Calculated properties

Na1 S4 Sr1 Ta1 (space group P21/m) | r2SCAN+rVV10 | formation energy -1.58 eV/atom
Bi1 F3 N2 (space group P21/m) | r2SCAN+rVV10 (remark: without LO-TO splitting) | highest zone-center phonon frequency 2405 cm-1